Q: What does DFT-LDA give for ordered In0.5Ga0.5Se (space group Fd-3m, #227) (remark: doubtful: it includes the strain energy of another functional's geometry)?
A: The energy relative to the P4/mmm ordering is -1.105 meV atom⁻¹.